Computed values

| Formula | Symmetry | Functional | Result |
|---|---|---|---|
| Cs2F6Si | Fm-3m, No. 225 | PBE+D3 | unit cell volume (36 atoms) 700.4 Å³ |
| CuSn3As4 | P-43m | r²SCAN+rVV10 | unit cell volume (Z = 1) 214.4 Å³ |
| Mg-Ni-Ir-Ga compound Mg2NiIr2Ga | Cmcm, No. 63 | r2SCAN meta-GGA | cell volume V 362.2 Å³; number of atoms in the cell 24 |
| Mo-Nb-Ru-Cu compound MoNbRuCu | P2/m, No. 10 | r2SCAN meta-GGA | volume of the unit cell (4 atoms) 58.60 Å³; volume per atom 14.65 Å³ |
| Au-Cu-In compound Au2CuIn | I-4m2, No. 119 | PET-OMAD-S (machine-learned potential) | unit cell volume 132.1 Å³; number of atoms in the cell 8; volume per atom 16.52 Å³ |
| strontium copper oxide Sr4CuO5 | P2/m, No. 10 | r2SCAN meta-GGA | volume of the unit cell 313.2 Å³; number of atoms in the cell 20; volume per atom 15.66 Å³ |
| K3GaH6 | Fm-3m | HSE12s | unit cell volume (40 atoms) 618.7 Å³ |
| As4Cd2GeSn | I-42m, No. 121 | DFT (PBEsol) | unit cell volume 422.7 Å³; number of atoms in the cell 16 |